Computed values

Al4CO4 [No. 36], (110) surface plane, top layer Al, then Al and CO2
functional: DFT-r2SCAN
displacement of surface aluminum atoms away from the middle of the slab: -0.38 Å